We ran DFT (r2SCAN) on SrPd3Ga2 (space group P6/mmm) and found that its CIE 1976 lightness is 84, its colour parameter a* is -3, its b* (CIELAB color) is 12 and its C* (CIELAB color) is 12.
When Y2IrSn (space group P21/m) is calculated with DFT (r2SCAN), the CIE 1976 lightness is 74, the colour parameter a* is 2, the b* (CIELAB color) is 6 and the C* (CIELAB color) is 7.
When Ru2CuAl3 (space group Cmmm) is calculated with DFT (r2SCAN), the CIE 1976 lightness is 75, the colour parameter a* is -1, the b* (CIELAB color) is 8 and the C* (CIELAB color) is 8.
We ran DFT (r2SCAN) on Rh3B (space group Cmcm) and found that its CIE 1976 lightness is 86, its colour parameter a* is -1, its b* (CIELAB color) is 4 and its C* (CIELAB color) is 4.
When Y2RuPd (space group P4/mmm) is calculated with DFT (r2SCAN), the CIE 1976 lightness is 77, the colour parameter a* is -1, the b* (CIELAB color) is 7 and the C* (CIELAB color) is 7.
We ran DFT (r2SCAN) on Co2NiCuN (space group P4/mmm) and found that its CIE 1976 lightness is 74, its colour parameter a* is 1, its b* (CIELAB color) is 7 and its C* (CIELAB color) is 8.
We ran DFT (r2SCAN) on Ta5Ru6Zn (space group Cmmm) and found that its CIE 1976 lightness is 77, its colour parameter a* is 1, its b* (CIELAB color) is -4 and its C* (CIELAB color) is 4.
When PdPt3Sb2 (space group C2/m) is calculated with DFT (r2SCAN), the CIE 1976 lightness is 79, the colour parameter a* is 2, the b* (CIELAB color) is 5 and the C* (CIELAB color) is 5.
We ran DFT (r2SCAN) on CaMgCuAl (space group C2/m) and found that its CIE 1976 lightness is 87, its colour parameter a* is 1, its b* (CIELAB color) is 1 and its C* (CIELAB color) is 1.
We ran DFT (r2SCAN) on Y2MgN (space group P6_3/mmc) and found that its CIE 1976 lightness is 78, its colour parameter a* is 5, its b* (CIELAB color) is 9 and its C* (CIELAB color) is 11.
We ran DFT (r2SCAN) on Sc4Zn3Si (space group R-3m) and found that its CIE 1976 lightness is 77, its colour parameter a* is 0.00, its b* (CIELAB color) is 2 and its C* (CIELAB color) is 2.
When La6AsS5 (space group C2/m) is calculated with r2SCAN+rVV10, the CIE 1976 lightness is 44, the colour parameter a* is 28, the b* (CIELAB color) is -15 and the C* (CIELAB color) is 32.